First-principles data

compound & symmetry & theory & result \\
\hline
SnGa$_5$Sr$_5$ & #187 & r²SCAN & unit-cell volume 303.3 Å³; number of formula units Z 1; volume per atom 27.57 Å³ \\
Al$_5$CuO$_8$ & #216 & HSE06 & unit-cell volume 515.3 Å³; number of formula units Z 4; volume per atom 9.201 Å³ \\
zeta phase Zn$_{13}$Fe & - & LDA & unit-cell volume 358.3 Å³; number of atoms in the cell 28 \\
Mn2GaGe & I4mm & r²SCAN & unit-cell volume 125.5 Å³; number of formula units Z 2; volume per atom 15.69 Å³ \\
SnHgBa & #187 & LDA & unit-cell volume (3 atoms) 96.35 Å³ \\
IrCdRbBrCl$_5$ & #1 & TM & unit-cell volume 268.5 Å³; number of atoms in the cell 9 \\
Pt$_3$Ti$_2$ & #63 & PET-MAD-S 1.6 (machine-learned potential) & unit-cell volume (20 atoms) 314.1 Å³ \\
InSc$_4$B$_2$S & #187 & PBEsol & unit-cell volume (Z = 1) 140.6 Å³; volume per atom 17.58 Å³ \\
Zn$_5$PtNi$_2$ & #139 & r²SCAN & unit-cell volume (16 atoms) 204.6 Å³ \\
CuGdS$_2$ & #14 & HSE06 & unit-cell volume 305.4 Å³; number of atoms in the cell 16; volume per atom 19.09 Å³ \\
MoW$_2$S$_9$ & #65 & PET-OMAD-S (machine-learned potential) & unit-cell volume 647.6 Å³; number of atoms in the cell 24 \\
Co$_9$Ge$_4$B$_2$ & #121 & r²SCAN & unit-cell volume 320.7 Å³; number of formula units Z 2 \\
GeSiO$_4$ & #7 & PBEsol & unit-cell volume 180.6 Å³; number of formula units Z 2 \\
1T-PdSe2 & P-3m1 & optB88-vdW & unit-cell volume 62.83 Å³; number of formula units Z 1 \\
α-MnSO$_4$ & - & PBEsol & unit-cell volume (24 atoms) 287.5 Å³ \\
CdZnAg$_4$Ge$_2$Se$_6$Te$_2$ & #6 & PBEsol & unit-cell volume 421.9 Å³; number of formula units Z 1 \\
SnZnSe2 & P3m1 & PET-OMat-S (machine-learned potential) & unit-cell volume (4 atoms) 122.5 Å³ \\
HfS$_2$Cl$_2$ & #2 & r²SCAN+D3(BJ) & unit-cell volume (Z = 2) 234.2 Å³ \\
VTiCN & #160 & r²SCAN & unit-cell volume (hexagonal axes, 12 atoms) 111.6 Å³ \\
Sn$_3$O$_4$ & #135 & HSEsol & unit-cell volume 454.7 Å³; number of atoms in the cell 28 \\
TiCu$_4$S$_4$ & #215 & r²SCAN & unit-cell volume (9 atoms) 154.7 Å³; volume per atom 17.19 Å³ \\
Mo$_4$TaCo & #65 & EAM (force field) & unit-cell volume 185.2 Å³; number of formula units Z 2 \\
SnNa$_2$Cl$_4$ & #65 & PET-OMat-S (machine-learned potential) & unit-cell volume 395.7 Å³; number of formula units Z 2 \\
Au$_2$Lu & #139 & LAK & unit-cell volume 126.0 Å³; number of formula units Z 2 \\